{"compound": "Ba3 N6 Si2 Sr2", "space_group": "C2/c", "system": "mobile electrons", "method": "r²SCAN + spin-orbit coupling", "Seebeck coefficient (1e+18 cm⁻³ doping, 600 K) [μV/K]": -503, "Seebeck coefficient (1e+19 cm⁻³ doping, 600 K) [μV/K]": -307, "Seebeck coefficient (1e+20 cm⁻³ doping, 600 K) [μV/K]": -130, "Seebeck coefficient (1e+21 cm⁻³ doping, 600 K) [μV/K]": -48}
{"compound": "In2 La1 Ni1 Si1", "space_group": "Imm2", "method": "MACE-MPA-0 (machine-learned potential)", "lowest zone-center optical phonon frequency (negative if imaginary) [cm-1]": -27.38}
{"compound": "Nb1 O4 Ta1 (100)", "space_group": "C2/m", "system": "O termination above Nb", "method": "r²SCAN", "work function φ [eV]": 4.06}
{"compound": "A-type promethia", "system": "mobile electrons", "method": "r²SCAN + spin-orbit coupling", "(PF/τ)_max (300 K) [×10¹⁰ W/(m K² s)]": 7.0, "(PF/τ)_max (600 K) [×10¹⁰ W/(m K² s)]": 21, "(PF/τ)_max (900 K) [×10¹⁰ W/(m K² s)]": 43}
{"compound": "Ta5Nb4Mo", "space_group": "P4/mmm", "method": "r²SCAN", "unscreened Drude plasma frequency ħω_p [eV]": 7.69, "lowest principal unscreened plasma frequency [eV]": 6.55, "energy of the lowest-lying plasmon [eV]": 14.04, "−Re(ε)/Im(ε) at a wavelength of 633 nm": 0.20, "opaque-surface solar absorptance α_sol [%]": 33, "daylight transmittance of a 10 nm film [%]": 29}
{"compound": "Sr3CuIrO6", "space_group": "C2/c", "system": "at 600 K", "method": "r²SCAN", "cubic anharmonicity of the forces at classical thermal amplitudes as a percentage of the harmonic term": 23, "four-phonon percentage of the total scattering rate of heat-carrying phonons": 7, "coherences' conductivity κ_C as a percentage of total lattice thermal conductivity": 20}
{"compound": "Ba2ZnMoO6", "space_group": "Fm-3m", "method": "r²SCAN", "energy of the self-trapped electron level below the conduction band edge [eV]": 1.18, "stabilization energy due to electron self-trapping [eV]": 0.36, "self-trapping energy of a metal- or metalloid-centered electron polaron [eV]": 0.36}
{"compound": "Hf3 O8 Si1", "space_group": "P-43m", "method": "GW (G0W0@r²SCAN)", "computed smallest valence-to-conduction band separation at the same k-point [eV]": 6.62, "VBM quasiparticle weight Z": 0.79, "quasiparticle renormalization factor Z at the CBM": 0.83, "computed E_gap with SO coupling [eV]": 6.57, "computed min. direct gap (incl. SOC) [eV]": 6.61}
{"compound": "Ge3 Si5", "space_group": "R3m", "method": "DFT-LDA", "lowest zone-center optical phonon frequency (negative if imaginary) [cm-1]": 61.84}
{"compound": "CrCl2", "space_group": "Pnnm", "system": "at 300 K", "method": "r²SCAN+U", "median mean free path of heat-carrying phonons [nm]": 6.6, "median velocity of the phonons responsible for heat conduction [km s⁻¹]": 2.4, "median τ of heat-carrying phonons [ps]": 2.5}
{"compound": "Ag2CdGeTeSe3", "space_group": "Cm", "system": "(111) surface, ending in Ag over Se and Cd, from the bulk band edges", "method": "r²SCAN+rVV10", "E_vac − E_CBM [eV]": 5.14}
{"compound": "C40 niobium disilicide", "space_group": "P6422", "method": "r²SCAN", "mean Bader atomic volume of niobium [Å3]": 13.7, "mean Bader atomic volume of silicon [Å3]": 15.0}
{"compound": "Nb2 Rh5 Zr1", "space_group": "Pbam", "method": "r²SCAN", "modulus of the niobium nuclear quadrupole coupling e²Qq/h [MHz]": 18.1, "frequency of the uppermost Nb NQR line [MHz]": 2.97}
{"compound": "strontium selenite (100)", "space_group": "Pnma", "system": "t_film = 6.2 Å", "method": "TM", "remark": "doubtful: the run may have ended in a false, metastable or unconverged electronic or spin state", "E_vac − E_CBM [eV]": 2.11}
{"compound": "Ge5 Si2 Sr4", "space_group": "P2/m", "method": "r²SCAN", "shear modulus G [GPa]": 33.8, "modulus of elasticity [GPa]": 82.3, "Poisson coefficient": 0.22, "theoretical density [g/cm³]": 4.60, "bulk modulus B [GPa]": 48.7, "A_U": 0.06}
{"compound": "Mg3 Pt2 Sc3", "space_group": "P-62m", "method": "r²SCAN", "bulk modulus K [GPa]": 84}
{"compound": "cubic InP (110) grown on tetragonal ZnSnP2 (110)", "method": "r²SCAN+rVV10 with HSE06 band edges", "remark": "not checked against measurements", "VBO (film relative to the substrate) [eV]": -0.01, "CBO (film relative to the substrate) [eV]": -0.34}
{"compound": "substitutional Si on the Al or Ga site at the Al0.5Ga0.5As/GaAs(001) heterointerface", "system": "1.56·10¹⁴ at./cm²", "method": "HSE", "ΔE_seg (GaAs bulk → interface) [eV]": 0.00, "ΔE_seg (Al0.5Ga0.5As bulk → interface) [eV]": 0.00, "partitioning energy (bulk Al0.5Ga0.5As minus bulk GaAs) [eV]": 0.00}
{"compound": "Sn3GeSi", "space_group": "R3m", "method": "SevenNet-l3i5 (machine-learned potential)", "lowest zone-center optical phonon frequency (negative if imaginary) [cm-1]": 25.55}
{"compound": "Cd1 I6 Sr2", "space_group": "P-31m", "method": "DFT-LDA", "mean atomic volume [Å3/atom]": 39.4}
{"compound": "Al1 Sb3 Zr5 (10-11)", "space_group": "P63/mcm", "system": "Zr termination above Al", "method": "r²SCAN", "work function φ [eV]": 3.74}
{"compound": "As2 Eu1 Pa1", "space_group": "R-3m", "method": "r²SCAN+rVV10", "density of states at the Fermi energy including spin-orbit interaction [per eV per atom]": 1.26}
{"compound": "Co1 Ni2 Pt1", "space_group": "I-4m2", "method": "r²SCAN", "spin polarization P close to the Fermi level [%]": -70.30, "largest atomic spin magnetic moment [μ_B]": 2.051}
{"compound": "diiron nickel tetraoxide", "space_group": "P4122", "method": "r²SCANh", "mean atomic volume [Å3/atom]": 10.2}
{"compound": "Ga1 Si1 Sr1", "space_group": "Pmmm", "method": "GGA-PBEsol", "mean atomic volume [Å3/atom]": 23.2}
{"compound": "Ac2 Be2 O7 Si1", "space_group": "P-421m", "method": "r²SCAN", "conduction-band effective mass [m_e]": 0.45}
{"compound": "Al1 Ni2 V1 (110)", "space_group": "P4/mmm", "system": "t_film = 9.3 Å", "method": "DFT-LDA", "work function φ [eV]": 4.75}
{"compound": "Ge5 Ir4 (100)", "space_group": "P-4c2", "system": "Ge termination above Ge and Ge, from the bulk band edges", "method": "r²SCAN", "surface ionisation energy [eV]": 4.65}
{"compound": "Ru2MnAl", "space_group": "Fm-3m", "system": "(111) surface, ending in half a plane of Ru over Al", "method": "r²SCAN", "work function φ [eV]": 4.48}
{"compound": "Ag1 Hg2 In1 Se4", "space_group": "Cm", "method": "r²SCAN+rVV10", "theoretical density [g/cm³]": 6.93, "energy relative to competing phases [meV atom⁻¹]": 29, "E_coh per atom [eV atom⁻¹]": 2.61, "density of states at the Fermi level [per eV per atom]": 0.01}
{"compound": "Rh2 Sn1 Y1", "space_group": "I4/mmm", "method": "HISS", "lowest zone-center optical phonon frequency (negative if imaginary) [cm-1]": 130.3}
{"compound": "Ca3 In2 P4", "space_group": "Pnnm", "method": "r²SCAN", "mean Bader atomic volume of calcium [Å3]": 14.1, "mean Bader atomic volume of indium [Å3]": 20.6, "mean Bader atomic volume of phosphorus [Å3]": 33.1}